Simulation summary

At the r²SCAN level, tetragonal GaNb4Sb2 (space group I4/mcm) shows a density of states within about 0.4 eV of the Fermi energy of 0.433 states/eV per atom.

According to HSE, CoNi7B4 (space group Cmm2) has a density of states within about 0.4 eV of the Fermi energy of 0.243 states/eV per atom, a spin polarization around the Fermi energy of -7.54 % and a largest atomic spin magnetic moment of 2.054 μ_B.

According to BEEF-vdW, the point defect Sb_As in hexagonal AsLaPd (space group P63/mmc) (substitution level 1/8) (remark: doubtful: the average over energy may be far from the value at the Fermi level itself, and can even change the other way) has a density of states within about 0.4 eV of the Fermi energy of 0.500 states/eV per atom.

According to r²SCAN, tetragonal O6Ta2Ti (space group P42/mnm) has a density of states within about 0.4 eV of the Fermi energy of 0.385 states/eV per atom, a spin polarization around the Fermi energy of 46.03 % and a largest atomic spin magnetic moment of 0.944 μ_B.

According to GGA-PBEsol, triclinic AsIn6N2P2Sb (space group P1) has a density of states within about 0.4 eV of the Fermi energy of 0.090 states/eV per atom.

At the GGA-PBEsol level, AlB2-type CaSi2 (space group P6/mmm) shows a density of states within about 0.4 eV of the Fermi energy of 0.491 states/eV per atom, an intraband plasma frequency ωp (isotropic average) of 6.157 eV, a basal-plane Drude plasma energy ħω_p of 7.025 eV, a directionally averaged resistivity–mean free path product of 9.792 10⁻¹⁶ Ω m² and a resistivity–mean free path product in the basal plane of 7.593 10⁻¹⁶ Ω m².

At the rVV10 level, triclinic C12H12Cl4AuN2 (space group P-1) (at p = 1.5 GPa) shows a density of states within about 0.4 eV of the Fermi energy of 0.099 states/eV per atom.

According to MGGAC, Zr2Ir4SnSi (space group C2/m) (2 + 2 superlattice) has a density of states within about 0.4 eV of the Fermi energy of 0.509 states/eV per atom.

According to DFT-LDA, hexagonal C2PSbTi4 (space group P-6m2) has a density of states within about 0.4 eV of the Fermi energy of 0.510 states/eV per atom.

According to BLYP, tetragonal Co2NiRuSi8 (space group P4/mmm) (+3% equibiaxial strain in (001)) has a density of states within about 0.4 eV of the Fermi energy of 0.401 states/eV per atom.

At the BEEF-vdW level, trigonal La3STe2 (space group P-3m1) shows a density of states within about 0.4 eV of the Fermi energy of 0.779 states/eV per atom.

At the HSE level, the neutral point defect V_N (next to 2 Hf and 3 Zr) in monoclinic Hf4N8Zr3 (space group C2/m) (supercell of 30 atoms) shows a density of states within about 0.4 eV of the Fermi energy of 0.189 states/eV per atom.

According to HSE, the neutral point defect Vac_Ir in cubic IrV3 (space group Fm-3m) (supercell of 32 atoms) has a density of states within about 0.4 eV of the Fermi energy of 0.501 states/eV per atom.

According to GGA-PBEsol, the neutral point defect V_Fe (site 3 of 3) in orthorhombic Fe5NiPt2 (space group Pbam) (supercell of 32 atoms) has a density of states within about 0.4 eV of the Fermi energy of 1.038 states/eV per atom, a spin polarization around the Fermi energy of -28.11 %, a total spin moment per cell of 56.22 μ_B and a largest atomic spin magnetic moment of 2.840 μ_B.

According to DFT-LDA, In8GaSi (space group P1) has a density of states within about 0.4 eV of the Fermi energy of 0.437 states/eV per atom.

At the GFN1-xTB (tight binding) level, the point defect Sb_S in triclinic Pt4SSe6Te (space group P1) (substitution level 1/4) shows a density of states within about 0.4 eV of the Fermi energy of 0.316 states/eV per atom.

At the GGA-PBEsol level, tetragonal HfNi2Si2 (space group I4/mmm) shows a density of states within about 0.4 eV of the Fermi energy of 0.549 states/eV per atom.

At the GGA-PBEsol level, monoclinic AlS4W (space group P21/c) shows a density of states within about 0.4 eV of the Fermi energy of 0.434 states/eV per atom, an isotropic shear modulus μ (Hill approximation) of 55.33 GPa, a Young's modulus (Voigt–Reuss–Hill average) of 134.8 GPa, a maximum phonon frequency at Γ (simulation cell) of 449.4 cm^-1, a Poisson's ratio from the Hill-averaged bulk and shear moduli of 0.218 and a longitudinal wave velocity of the polycrystalline aggregate of 5.381 km s⁻¹.

At the HSE level, In2AlSb3 (space group Fmmm) (remark: doubtful: the cells may differ in a second way, such as a distortion that only some of them made, so their differences needn't come from the stated change) shows a density of states within about 0.4 eV of the Fermi energy of 0.458 states/eV per atom.

At the GGA-PBEsol level, the neutral point defect V_Hf (next to 2 C and 3 N) in monoclinic C4Hf8N3 (space group C2/m) (supercell of 30 atoms) shows a density of states within about 0.4 eV of the Fermi energy of 0.227 states/eV per atom.

At the TM level, phi-Al10Mn3 shows a density of states within about 0.4 eV of the Fermi energy of 0.458 states/eV per atom, a spin polarization around the Fermi energy of 1.14 % and a largest atomic spin magnetic moment of 1.613 μ_B.

According to TASK, the neutral point defect V_Rh (next to 10 Rh and 2 Ru) in cubic Rh7Ru (space group Fm-3m) (supercell of 32 atoms) has a density of states within about 0.4 eV of the Fermi energy of 1.278 states/eV per atom.

According to r²SCAN, monoclinic AgAlMo8Nb4Ti2 (space group C2/m) (-1.6% [100] uniaxial strain) has a density of states within about 0.4 eV of the Fermi energy of 0.944 states/eV per atom, a strain energy Es of 3.065 meV atom⁻¹ and a tension-positive uniaxial stress of -3.596 GPa.

At the OFR2 level, N substituting for C (site 1 of 2) in ZrTi5C6 (space group C2/m) (1 in 18) shows a density of states within about 0.4 eV of the Fermi energy of 0.165 states/eV per atom.